r2SCAN+rVV10 predicts that V2Te9 (C2/c) has a first moment of the normalized vanadium partial phonon density of states of 226 1/cm and a first moment of the normalized tellurium partial phonon density of states of 97 1/cm. Stillinger-Weber (force field) predicts that Hg2Zn4S5Se (R3m) (+1% biaxial strain in the (0001) plane) (remark: without LO-TO splitting) has a highest-frequency Γ mode without LO–TO splitting of 449 1/cm.